1. La2Zn3Si (space group Fmmm): r2SCAN meta-GGA net magnetization 0.13 μ_B/atom
2. Cu3Cr4S8 (space group R3m, rhombohedral): r2SCAN meta-GGA net magnetization 0.73 μ_B/atom
3. OsI2Cl8 (space group C2/m, monoclinic): r2SCAN+rVV10 net magnetization 0.00 μ_B/atom
4. LiCo2Ni2 (space group P-3m1): r2SCAN meta-GGA (remark: the magnetic order is undecided) net magnetization 0.93 μ_B/atom
5. ScCr2GeS6 (space group R3, rhombohedral): r2SCAN meta-GGA net magnetization 0.52 μ_B/atom
6. CaNi2O4 (space group P2/c, monoclinic): r2SCAN+U net magnetization 0.14 μ_B/atom
7. NiPtS2Br2 (space group P-3m1, trigonal): r2SCAN+rVV10 (remark: the magnetic order is undecided) net magnetization 0.33 μ_B/atom
8. Na3UO4 (space group I4/mmm): r2SCAN+U net magnetization 0.00 μ_B/atom